DFT results

Q: What does DFT-HSE06 give for In2Ga3As4Sb (space group No. 160)?
A: The computed VBM–CBM gap is 0.00 eV.

Q: What does DFT-PBEsol give for La2Cr4Si3GeC2 (space group No. 107)?
A: The ΔH_f is -0.48 eV per atom.

Q: What does r2SCAN+rVV10 give for the Mössbauer hyperfine parameters of 121Sb in lanthanum chromium triantimonide (LaCrSb3) (space group No. 57)?
A: The average isomer shift relative to InSb is -0.26 mm/s.

Q: What does DFT-r2SCAN give for Ta4AlC3 (space group P63/mmc)?
A: The mean net atomic charge of Ta from Bader analysis is 1.52 e, the mean net atomic charge of Al from Bader analysis is -0.14 e and the mean net atomic charge of C from Bader analysis is -1.99 e.